Calculated properties

We ran r²SCAN+rVV10 on the (100) surface of tellurium (space group #12) (outermost layer Te, subsurface Te and Te and, on the other side, outermost layer Te, subsurface Te) and found that its directionally averaged mean tensile surface stress f is 0.5 N/m.